Calculated properties

r²SCAN+rVV10 predicts that BrCl₂Tb (No. 12) has an electron effective mass along b of 0.80 m_e, an effective mass mn* for electrons 2° away from [101] of 0.82 m_e and an effective mass mn* for electrons 6° away from [101̄] of 2.8 m_e.
r²SCAN+rVV10 gives C₁₅H₁₅ClN₄O₄ (No. 2) an electron effective mass me* at 10° from a of 13 m_e and an electron effective mass at 19° from the b axis of 26 m_e.
r2SCAN gives the barium tantalum oxide Ba₇Ta₈O₂₄ (No. 221) a ΔHf of -3.18 eV atom⁻¹.
r²SCAN with HSE06 band edges gives a Pt vacancy (V_Pt) in barium zinc platinum oxide Ba₃ZnPtO₆ (No. 167) (remark: further charges may be stable) a no-phonon line energy for electron trapping by the defect in charge state -3 of 2.72 eV, a lattice relaxation energy for electron capture by the -3 charge state of 0.78 eV, an average phonon energy ⟨ħω⟩ for electron trapping at a defect of charge -3 of 67 meV, a S (Huang–Rhys, lower bound) for e⁻ capture at q = -3 of 11.7, a classical barrier height Eb for radiationless electron capture at defect charge -3 of 1.21 eV and a luminescence band maximum for radiative capture of an electron by the defect with charge -3 of 1.94 eV.